Crystal  Symmetry  Functional  Colour CIELAB (L*)  Colour CIELAB (a*)  Colour CIELAB (b*)  Colour CIELAB (C*)
SrCa2Ag2Ge2  R-3m  r2SCAN meta-GGA  76  -3  -2  3
rhombohedral Pu2BrF4  R-3m, #166  r2SCAN+U  40  1  -3  3
Sr2NiReO6  I4/m  r2SCAN+U  49  -2  -4  4
cubic ScCoBi  F-43m, #216  r2SCAN meta-GGA  71  1  -2  2
trigonal Mg6Ag2Zn  P-3m1, #164  r2SCAN meta-GGA  93  -1  1  1
cubic Nb6WSn  Pm-3, #200  r2SCAN meta-GGA  82  0.00  2  2
Hf2NbCo2  Immm  r2SCAN meta-GGA  83  -2  4  5
orthorhombic Ag2TeSe3  Immm, #71  r2SCAN meta-GGA  86  -2  0.00  2
rhombohedral Au5In  R32, #155  r2SCAN meta-GGA  90  2  18  18
Sc6Bi3As2Te  C2/m  r2SCAN meta-GGA  71  -1  -4  4
tetragonal La2Zn4Al3Sn  P-4m2, #115  r2SCAN meta-GGA  81  2  0.00  2
tetragonal Zr2Ni2Pd2InAl  P-4m2, #115  r2SCAN meta-GGA  73  -2  3  3
TiRhPd  P63/mmc  r2SCAN meta-GGA  83  -2  3  3
monoclinic Zr2Pd3Zn2  C2/m, #12  r2SCAN meta-GGA  75  2  2  3
hexagonal Zr6Si2P  P-62m, #189  r2SCAN meta-GGA  79  3  14  14
Pd6Cu2In  C2/m  r2SCAN meta-GGA  84  0.00  4  4
cubic Sc2PtAg  Fm-3m, #225  r2SCAN meta-GGA  66  7  17  18
tetragonal BaCaMg  P4/nmm, #129  r2SCAN meta-GGA  88  -8  16  18
monoclinic Zr3BiTe  P21/m, #11  r2SCAN+rVV10  73  2  3  4
tetragonal Y2Ni3AgGe4  P-4m2, #115  r2SCAN meta-GGA  73  4  0.00  4
monoclinic BaMgZn  C2/m, #12  r2SCAN meta-GGA  77  3  -8  8
MgPdAl2  Cmcm  r2SCAN meta-GGA  80  5  4  6
Sc6CrGa2  P-62m  r2SCAN meta-GGA  71  4  3  5
tetragonal W2Ru3Ga  P4/mmm, #123  r2SCAN meta-GGA  82  -1  2  2